DFT results

We ran r2SCAN+rVV10 on amorphous Ge0.47Te0.53 (remark: a learned potential made the glass) and found that its phonon entropy at room temperature is 5.51 k_B per atom and its zero point energy E_ZP is 20.7 meV/atom.
When PrLuO3 in Pnma, #62 is calculated with r2SCAN meta-GGA, the isochoric heat capacity C_V at T = 50 K is 23.5 J/(mol K), the isochoric heat capacity C_V at T = 100 K is 52.0 J/(mol K), the isochoric heat capacity C_V at T = 200 K is 87.0 J/(mol K), the isochoric heat capacity C_V at T = 298 K is 103.5 J/(mol K), the isochoric heat capacity C_V at T = 600 K is 118.5 J/(mol K) and the isochoric heat capacity C_V at T = 1000 K is 122.5 J/(mol K).
When Nb3Rh2Pt3 in Pmmm is calculated with r2SCAN meta-GGA, the formation energy relative to the convex hull is 60 meV/atom, the cohesive energy of the solid is 6.52 eV atom⁻¹, the density of states at the Fermi level is 0.64 per eV per atom, the band value of the electronic specific heat coefficient is 12.16 mJ/(mol K²), the ρ is 14.27 g/cm^3 and the ΔH_f (incl. SOC) is -0.617 eV atom⁻¹.
We ran r2SCAN+rVV10 on GdOBr in P4/nmm and found that its phonon contribution to the entropy (T = 50 K) is 12.0 J/(mol K), its phonon contribution to the entropy (T = 100 K) is 34.8 J/(mol K), its phonon contribution to the entropy (T = 200 K) is 69.6 J/(mol K), its phonon contribution to the entropy (T = 298 K) is 94.5 J/(mol K), its phonon contribution to the entropy (T = 600 K) is 143.1 J/(mol K) and its phonon contribution to the entropy (T = 1000 K) is 180.3 J/(mol K).